Simulation summary

formula & space group & case & method & theoretical band gap [eV] \\
\hline
mercurous tungstate & C2/c & - & DFT-HSE06 & 2.79 \\
Ta4CN(010) surface & C2/m & t_film = 6.2 Å & DFT-HSE06 & 0.00 \\